Simulation summary

Calculations on RhNiSi4 in C2/m with MACE-MPA-0 (machine-learned potential) yield a volume of the unit cell (12 atoms) of 173.9 Å³ and a volume per atom of 14.50 Å³.
Calculations on Ga₂TeSe in #187 with PBE+D3 yield a cell volume V of 223.2 Å³ and a number of atoms in the cell of 8.
With DFT (PBE), we obtain for HfZrSi₂O₈ in #82 a volume of the conventional unit cell (24 atoms) of 239.4 Å³ and a volume per atom of 9.975 Å³.
Calculations on BaNiF₆ (barium hexafluoronickelate(IV)) in #166 with r2SCAN+rVV10 yield a unit cell volume (hexagonal axes) of 316.4 Å³, a number of formula units Z of 3 and a volume per atom of 13.18 Å³.
Calculations on PbBr₂ (plumbous bromide) in #136 with DFT (r2SCAN) yield a unit-cell volume (Z = 2) of 231.6 Å³ and a volume per atom of 38.60 Å³.
Calculations on Mg₃ZnO₄ in #221 with RPBE yield a unit cell volume of 80.47 Å³ and a number of atoms in the cell of 8.
Calculations on Pb₂OI₂ in #72 with r2SCAN+rVV10 yield a cell volume of 633.8 Å³, a number of formula units Z of 4 and a volume per atom of 31.69 Å³.
Calculations on La₂RhAu in #38 with DFT (PBEsol) yield a unit cell volume (8 atoms) of 197.1 Å³ and a volume per atom of 24.64 Å³.
Calculations on CoAuCuBi₃ in #164 with DFT (r2SCAN) yield a volume of the conventional unit cell of 261.8 Å³ and a number of atoms in the cell of 12.
Calculations on Mg₃Ni₃P₄ in #215 with MACE-MPA-0 (machine-learned potential) yield a cell volume of 165.8 Å³ and a number of formula units Z of 1.
With DFT (r2SCAN), we obtain for La₄PdGe₃ in #25 a volume of the unit cell of 216.0 Å³, a number of formula units Z of 1 and a volume per atom of 27.00 Å³.
Calculations on CeAgGe in #186 with MACE-MPA-0 (machine-learned potential) yield a unit cell volume (Z = 2) of 137.0 Å³ and a volume per atom of 22.83 Å³.
With DFT (r2SCAN), we obtain for IrSn4 in P3121 a conventional cell volume of 350.2 Å³ and a number of formula units Z of 3.
With rev-vdW-DF2, we obtain for AsI₃ (arsenous iodide) in #148 a cell volume (hexagonal axes) of 882.9 Å³ and a number of atoms in the cell of 24.
Calculations on NaPbLaBr₆ in #163 with r2SCAN+rVV10 yield a unit cell volume of 619.0 Å³, a number of formula units Z of 2 and a volume per atom of 34.39 Å³.
With PBE+U, we obtain for Mn4VO8 in C2/m a unit-cell volume of 290.7 Å³, a number of atoms in the cell of 26 and a volume per atom of 11.18 Å³.
With r2SCAN+U, we obtain for Cu2Ti2O5 in C2/m a unit cell volume of 212.6 Å³ and a number of atoms in the cell of 18.
Calculations on 1T-hafnium(IV) selenide in #164 with PBE+D3(BJ) yield a conventional cell volume of 72.52 Å³ and a number of formula units Z of 1.
With DFT (r2SCAN), we obtain for PdNi7Si8 in Cm a unit-cell volume (32 atoms) of 393.4 Å³ and a volume per atom of 12.29 Å³.
With MACE-MPA-0 (machine-learned potential), we obtain for CsCl-type LaHg in #221 a volume of the unit cell of 60.25 Å³ and a number of formula units Z of 1.
Calculations on CPb9 in I-4 with DFT (PBEsol) yield a unit cell volume of 604.0 Å³ and a number of atoms in the cell of 20.
With DFT (r2SCAN), we obtain for ZrTa5C6 in C2/m a unit-cell volume (Z = 2) of 273.9 Å³.
With DFT (PBEsol), we obtain for ScHfN₂ in #166 a unit cell volume (hexagonal axes, 12 atoms) of 135.0 Å³.
With GFN1-xTB (tight binding), we obtain for CV2 in Pbcn a volume of the unit cell (12 atoms) of 133.7 Å³ and a volume per atom of 11.14 Å³.